Simulation summary

Compound & Symmetry & System & Functional & Remark & Result \\
\hline
Cs5BiMo4O16 & No. 15 & Sn substitutional on Bi & r2SCAN with HSE06 band edges & - & (+1/−1) thermodynamic transition level above the valence band edge 3.10 eV; (+1/−1) thermodynamic transition level below the conduction band edge 1.77 eV \\
trigonal BaSi2 & P-3m1 & +1.5% biaxial strain in the (10-10) plane, other dimensions held & HSE06 & - & minimum optical phonon frequency ω_min at the Γ point (imaginary modes negative) 130.7 cm⁻¹ \\
ordered Na0.5Li0.5ScS2 & No. 156 & 16 GPa & PET-OMat-S (machine-learned potential) & - & volume per atom 16.0 Å³/atom \\
bilayer with gallium(II) sulfide on top of W0.25Mo0.75Se2 & - & - & r2SCAN+rVV10 & - & binding energy between the layers 14.74 meV/Å^2; vertical distance between the layers 3.518 angstrom; interface dipole barrier -0.035 eV \\
rock-salt VC & No. 225 & +3.38% [110]/[001] shear strain & HSE06 & without LO-TO splitting & top zone-centre optical mode 561 cm⁻¹ \\
Cu3S2Cl2 & P2/m & - & r2SCAN & - & Cu-3d N(E_F) per eV per Cu atom 0.40; S-3p N(E_F) per eV per S atom 0.37; Cl-3p N(E_F) per eV per Cl atom 0.14 \\
In7Sn5 & No. 25 & - & r2SCAN & - & interband part of Im ε(ω) at a photon energy of 0.5 eV 204; interband part of Im ε(ω) at a photon energy of 0.75 eV 95; interband part of Im ε(ω) at a photon energy of 1 eV 54; interband part of Im ε(ω) at a photon energy of 1.25 eV 46; interband part of Im ε(ω) at a photon energy of 1.5 eV 39; interband part of Im ε(ω) at a photon energy of 2 eV 20 \\
Ba3In2Al & P21/c & - & r2SCAN & - & Ba-5d N(E_F) per eV per Ba atom 0.53; In-5s N(E_F) per eV per In atom 0.021; In-5p N(E_F) per eV per In atom 0.51; Al-3p N(E_F) per eV per Al atom 0.63 \\
KZn4As3 & No. 166 & - & r2SCAN & - & hole effective mass m_h* in the (001) plane 0.33 m₀; hole effective mass along the c axis 2.1 m₀ \\
K2HgO2 & No. 139 & (101) slab, K termination above O & r2SCAN & - & outward relaxation of surface K atoms relative to the slab center -0.13 angstrom \\
amorphous B0.1C0.45H0.45 (mass density 2.194 g cm⁻³) & - & - & r2SCAN+rVV10 & a learned potential made the glass; the glass is under strong stress; this method failed its lab check; its conductivities tend to be low & Allen–Feldman thermal conductivity κ_AF at T = 600 K 1.95 W/m-K \\
Sc3PtGa2AlGe2 & No. 38 & - & r2SCAN & - & nearest-neighbour Pt–Al distance 2.54 angstrom; nearest-neighbour Al–Ge distance 2.58 angstrom; nearest-neighbour Ga–Ge distance 2.59 angstrom; nearest-neighbour Sc–Pt distance 2.78 angstrom \\
cubic ZnIn2S4 & - & at T = 300 K & r2SCAN & - & κ_ph 6.4 W/m-K; isotopically pure lattice thermal conductivity 6.4 W/m-K; κ_L at 100 nm grain size 3.0 W/m-K; lattice thermal diffusivity α_L 3.6 mm²/s; isochoric heat capacity Cv 1.77 MJ/(m³ K); heat-capacity-weighted phonon–phonon linewidth in per cent of frequency 2.6 \\
ordered ZnGe0.5Si0.5N2 & No. 82 & Si vacancy, equilibrated with the crystal's decomposition phases & r2SCAN with HSE06 band edges & further charges may be stable & defect formation energy ΔH_D,q (q = -2, E_F = E_V) 13.16 eV; defect formation energy ΔH_D,q (q = -3, E_F = E_V) 16.47 eV; defect formation energy ΔH_D,q (q = -4, E_F = E_V) 20.21 eV \\
Ni3Cu & No. 139 & - & r2SCAN & - & volume per atom 10.7 Å³/atom \\
TaO(PO4) & No. 85 & at T = 300 K & r2SCAN & - & κ_L,a 12 W/m-K; lattice thermal conductivity along [010] 12 W/m-K; c-axis phonon thermal conductivity k_ph 8.9 W/m-K \\
double perovskite La2ZnTiO6 & - & (010) slab, O termination above O and La & r2SCAN & - & computed surface electronic gap 3.36 eV \\
RbAgAu2S2 & No. 12 & - & r2SCAN+rVV10 & - & hole effective mass at 11° from the normal to the bc plane 0.37 m₀; effective mass of holes in the b direction 0.43 m₀; hole effective mass m_h* at 11° from [001] 0.89 m₀ \\
Rb2BaMgCl6 & No. 14 & - & r2SCAN+rVV10 shifted to the HSE06 gap & - & refractive index in the long-wavelength limit 1.64; high-frequency relative permittivity 2.68; real refractive index (589 nm) 1.66; birefringence in the long-wavelength limit 0.002; birefringence at 589 nm 0.003; Abbe value 48 \\
Rb4BiNp3S8 & No. 166 & - & r2SCAN+rVV10 & - & electron band mass 0.66 m₀ \\
RbAuI2Br & No. 12 & - & r2SCAN+rVV10 & - & m_e* (DOS) 0.87 m₀; N_C (300 K) 2e+19 per cm³; energy separation to the next conduction band 2.46 eV; hole effective mass m_h* 0.28 m₀; hole density-of-states effective mass 0.81 m₀; hole effective density of states (Nv) at 300 K 1.8e+19 per cm³ \\
Fm-3m Li2O(111) on R-3m Al4C3(0001) & - & - & r2SCAN+rVV10 & - & work of separation 1.73 J/m2; shortest nearest-neighbour distance across the interface 2.02 angstrom; potential step due to the interface dipole -3.21 eV \\
NaLiPbSe2 & No. 12 & - & r2SCAN+rVV10 & - & in-plane electron mass 0.22 m₀; m_e* (DOS) 0.31 m₀; N_C (300 K) 4.3e+18 per cm³; energy separation to the next conduction band 0.47 eV; hole effective mass m_h* 1.3 m₀; in-plane hole mass 1.3 m₀ \\
Y2Zn4Ga3Al & P-4m2 & - & r2SCAN & - & electric field gradient (EFG) V_zz at yttrium nuclei 4.24 ×10²¹ V/m²; yttrium electric field gradient (EFG) asymmetry parameter 0.24; electric field gradient (EFG) V_zz at aluminum nuclei -2.18 ×10²¹ V/m²; aluminum electric field gradient (EFG) asymmetry parameter 0.00; magnitude of the Al quadrupole coupling constant 7.74 MHz; highest-frequency Al NQR line 2.32 MHz \\
YPSe3S & No. 2 & holes in the valence band & HSE06 with spin–orbit coupling & - & thermopower at 900 K for a doping level of 1e+18 cm⁻³ 740 uV/K; thermopower at 900 K for a doping level of 1e+19 cm⁻³ 541 uV/K; thermopower at 900 K for a doping level of 1e+20 cm⁻³ 345 uV/K; thermopower at 900 K for a doping level of 1e+21 cm⁻³ 163 uV/K \\
Ca2MgNi4Sb3 & No. 115 & - & r2SCAN & - & ΔE_f -0.53 eV/atom \\
ZnIn2SnO6 & No. 146 & - & r2SCAN & - & net magnetization 0.00 μ_B/atom \\
Hf3Ti3CoSb2 & P-62m & - & PBEsol & - & ΔE_f -0.47 eV/atom \\
TaNi2Pt & No. 63 & - & r2SCAN & - & wavelength at the reflectance minimum 580 nm; reflectivity at the dip 57 % \\
Sc2MoB6 & No. 191 & - & r2SCAN & metallic, and in good metals electrons carry most of the heat & Wiedemann–Franz electronic thermal conductivity at 300 K 52 W/m-K; Pugh's ductility index (B/G) 1.01; P-wave velocity V_P 10.5 km s⁻¹; speed of sound (transverse waves) 6.83 km s⁻¹; Debye velocity 7.48 km s⁻¹; Θ_D 1058 K; glass limit of κ_lat 3.0 W/m-K \\
BiInO4 & Cmmm & - & r2SCAN & - & elastic shear modulus 65 GPa; tensile modulus 172 GPa \\
La2Ni3Ge5 & No. 72 & - & r2SCAN & - & bare Drude plasma energy 3.27 eV; smallest principal value of unscreened ħω_p 2.35 eV; lowest volume plasmon energy E_p 15.51 eV; total solar absorptance of an opaque surface 45 %; fraction of daylight transmitted by a 10-nm-thick film 25 %; hyperbolic spectral bandwidth Δ(ħω) 0.00 eV \\